First-principles data

We ran r2SCAN+SOC on an orthorhombic ZrPdIn₂(001) slab (space group Cmcm) (6.9 Å thick) and found that its E_vac − EF is 4.10 eV.

We ran DFT-r2SCAN on a monoclinic ScAgAu₃(201̄) slab (space group Cm) (terminated by Au over Ag) and found that its E_vac − EF is 4.58 eV.

We ran DFT-r2SCAN on a tetragonal CaPtCuSi₂(001) slab (space group I4̄m2) (terminated by a half layer of Ca over Si) and found that its E_vac − EF is 2.59 eV.

When a rhombohedral BaNi₂Ge(112̄0) slab (space group R3̄m) (4.1 Å thick) is calculated with vdW-DF (remark: doubtful), the E_vac − EF is 2.43 eV.

When a tetragonal YZrBi(100) slab (space group P4/nmm) (10.8 Å thick) is calculated with DFT-r2SCAN, the E_vac − EF is 3.61 eV.

We ran DFT-HSE06 on a (100) thin film of Ti₂In₅ (around 10 angstroms thick, outermost indium swapped out for cadmium) (remark: doubtful) and found that its E_vac − EF is 3.75 eV.

When a cubic Si(CN₂)₂(100) slab (space group Pn3̄m) (terminated by a half layer of Si over 2 N) is calculated with DFT-r2SCAN, the E_vac − EF is 7.18 eV.

When the (201) surface of Ta2Mo2C3 (space group C2/m) is calculated with DFT-r2SCAN, the E_vac − EF is 3.98 eV.